Computed values

| Crystal | Method | Remark | Result |
|---|---|---|---|
| I4/mmm Sr3Ti2O7(001) on Fd-3m Si(110), fit 3 | r2SCAN+rVV10 | - | interfacial work of separation 1.11 J m⁻²; minimum distance across the interface d_min 1.69 Å; dipole-induced potential shift at the interface -3.85 eV |
| P63/mmc Hf2S(0001) on P3121 Te(10-10) | r2SCAN+rVV10 | this method failed a lab check: work of separation | interfacial work of separation 3.37 J m⁻² |